Computed values

GeCrTe3 (R-3), sheet, 2 layers by DFT-LDA → cleavage energy 0.21 J/m²
rhombohedral NbSTe (R3m, no. 160), 2D slab, 3 layers by PBE+D3(BJ) → cleavage energy 0.69 J/m²
trigonal HfSSe (P3m1, no. 156), 2D slab, 3 layers by PET-MAD-S 1.6+D3(BJ) (machine-learned potential) → cleavage energy 0.35 J/m²
trigonal Cd2In2O5 (P-3m1, no. 164), 2D slab, 1 layer by SevenNet-0+D3(BJ) (machine-learned potential) → cleavage energy 0.39 J/m²
MoSeTe (P-3m1), sheet, 1 layer by PBE+D3(BJ) → cleavage energy 0.58 J/m²
ZrTe2 (P-3m1), sheet, 2 layers by DFT-LDA → cleavage energy 0.31 J/m²
rhombohedral BiSbSeTe2 (R3m, no. 160), 2D slab, 2 layers by PBEsol+D3(BJ) → cleavage energy 0.80 J/m²
monoclinic WMoSe3Te (C2/m, no. 12), 2D slab, 2 layers by MACE-MPA-0+D3(BJ) (machine-learned potential) → cleavage energy 0.54 J/m²